Simulation summary

Q: What does r2SCAN+rVV10 give for CuI3 (Cm, monoclinic)?
A: The magnetic moment per formula unit is 0.00 μB.

Task: estimate the r2SCAN meta-GGA result for Pb8Mo7O28(AsO4) (P-4).
Answer: magnetic moment per formula unit 0.00 μB